Simulation summary

We ran r²SCAN on CuPt$_6$Ta (P4/mmm) (remark: metallic, and in good metals electrons carry most of the heat) and found that its Pugh's ductility index (B/G) is 2.81, its longitudinal wave velocity is 4.42 km s⁻¹, its transverse acoustic velocity is 2.17 km s⁻¹, its average speed of sound is 2.44 km s⁻¹, its Θ$_D$ is 294 K and its amorphous limit of the lattice thermal conductivity is 0.80 W/(m·K). We ran HSE on SrCaAsBr (R3m) and found that its calculated electronic band gap is 2.16 eV. We ran r²SCAN+rVV10 on a film of AgInS$_2$ (101) on CuInSe$_2$ (101) and found that its work of separation W$_{sep}$ is 1.23 J/m², its shortest interatomic distance across the interface is 2.28 angstrom and its interface dipole is 0.24 eV. We ran r²SCAN on Pd4In3 (R-3) and found that its DOS near E$_F$ (about ±0.4 eV) is 0.345 states/eV per atom. When Pt$_2$Ta$_2$GeSi (Pmc2$_1$) is calculated with HSE, the cell volume per atom is 15.4 Å3/atom. We ran r²SCAN on the 121Sb Mössbauer resonance in AcBa$_2$SbO$_6$ (C2/m) and found that its isomer shift (IS) at the Sb site relative to InSb is 7.96 mm/s, its e²qQ for Sb is 0.19 mm/s, its V$_{zz}$ at the Sb nucleus is -0.43 ×10²¹ V/m² and its antimony electric field gradient (EFG) asymmetry parameter is 0.47. We ran r²SCAN shifted to the HSE06 gap on NaCs$_3$Si$_4$ (Cmcm) and found that its real part of the refractive index for E ∥ a at 589 nm is 3.35, its real part of the refractive index for E ∥ b at 589 nm is 3.27 and its refractive index along the c axis at 589 nm is 3.17. We ran HSE on Nb$_3$NiS$_6$ (P6$_3$22) and found that its calculated electronic band gap is 0.00 eV. As measured, it has a band gap of 0 eV (metallic, no gap). We ran HSE on LaSiBO$_5$ stillwellite (P3$_1$21) and found that its calculated electronic band gap is 7.10 eV. We ran r²SCAN+U on Cu2TiF8 (C2/m) and found that its calculated electronic band gap is 2.62 eV. We ran HSE on MnCo$_5$O$_{12}$ (C2/m) and found that its largest unsigned sphere-projected magnetic moment among manganese sites is 2.64 Bohr magnetons and its largest unsigned sphere-projected magnetic moment among cobalt sites is 1.04 Bohr magnetons. We ran r²SCAN on MgNb5O8 (P4/m) and found that its V$_{zz}$ at the Mg nucleus is 0.18 ×10²¹ V/m², its magnesium electric field gradient (EFG) asymmetry parameter is 0.00, its size of the Mg NMR quadrupolar coupling C$_Q$ is 0.888 MHz and its frequency of the uppermost Mg NQR line is 0.266 MHz. When antimony-tellurium-selenium glass (22 at.% Sb, 40 at.% Te and 38 at.% Se) is calculated with r²SCAN+rVV10 (remark: a learned potential made the glass), the mass density is 5.469 g/cc, the elastic modulus is 19.989 GPa, the average number of nearest neighbors per atom is 2.440, the average bond distance is 2.715 angstrom and the formation energy per atom (E$_{form}$) is -0.034 eV per atom. We ran HSE on TiSc$_2$O$_5$ (Cmcm) ((001)-plane biaxial strain: +0.8%) and found that its calculated E$_g$^dir is 4.919 eV. We ran r²SCAN on TiGa$_2$O$_5$ (C2/c) and found that its Pugh's ductility index (B/G) is 2.49, its longitudinal wave velocity is 7.83 km s⁻¹, its transverse acoustic velocity is 4.00 km s⁻¹, its average speed of sound is 4.49 km s⁻¹, its Θ$_D$ is 617 K and its amorphous limit of the lattice thermal conductivity is 1.9 W/(m·K). When ZrSi2O6 (C2/c) is calculated with r²SCAN, the modulus of rigidity is 57.3 GPa, the Young's modulus E is 144 GPa, the Poisson's ratio ν is 0.26, the ρ is 3.50 g/cc, the B is 99.4 GPa and the elastic anisotropy index Aᵁ is 0.52.